Simulation summary

zirconium diselenide [P-3m1], temperature: 300, bands: hse06, carriers: electrons, doping: 19 | strained cells' stresses (r2SCAN+rVV10) | P-wave modulus M as provided to AMSET: 66 GPa
BeHgSe<sub>2</sub> [I-42d], temperature: 600, bands: hse06, carriers: holes, doping: 19 | strained cells' stresses (r2SCAN) | P-wave modulus M as provided to AMSET: 103 GPa
OSc<sub>2</sub>Se<sub>2</sub> [C2/m], temperature: 300, carriers: electrons, doping: 19 | strained cells' stresses (r2SCAN+rVV10) | P-wave modulus M as provided to AMSET: 147 GPa
In4Se2S [Pnnm], temperature: 300, bands: hse06, carriers: electrons, doping: 19 | strained cells' stresses (r2SCAN+rVV10) | P-wave modulus M as provided to AMSET: 59 GPa